{"formula": "InSn₂Se₄", "sg": "I4̄2d", "xc": "r2SCAN+rVV10", "energy above the convex hull [meV atom⁻¹]": 71, "atomization energy per atom [eV atom⁻¹]": 3.38, "Fermi-level density of states [per eV per atom]": 0.25, "γ_bare [mJ/(mol K²)]": 4.13, "crystal density [g/cm^3]": 5.67, "E_form (SOC) [eV atom⁻¹]": -0.464}